DFT results

| Formula | Space group | Functional | Figure of merit zT at 600 K and optimal electron doping, with κ_l scaled from its 300 K value |
|---|---|---|---|
| AgMg2InS4 | Cm | derived from AMSET without the carriers' screening of phonons (r²SCAN's bands fitted to HSE06's, with spin-orbit coupling), and from the phonons' Boltzmann equation (r²SCAN) | 0.184 |